Computed values

r2SCAN gives TiP2 (P4/nmm) a reflectance (450 nm) of 57 %, a reflectance (550 nm) of 56 %, a reflectance (633 nm) of 54 % and a reflectance (650 nm) of 54 %.

r2SCAN predicts that LaYMg<sub>3</sub> (Imma) has a mean Bader basin volume (La) of 34.5 Å³, a mean Bader basin volume (Y) of 24.6 Å³ and a mean Bader basin volume (Mg) of 27.2 Å³.

r2SCAN gives AgIn3As2Te2 (P-4m2) a lowest optical phonon at the zone centre (negative if imaginary) of 27.29 cm⁻¹.

r2SCAN gives La<sub>12</sub>MgSi<sub>5</sub> (Immm) a mean Bader basin volume (La) of 30.8 Å³, a mean Bader basin volume (Mg) of 39.7 Å³ and a mean Bader basin volume (Si) of 30.4 Å³.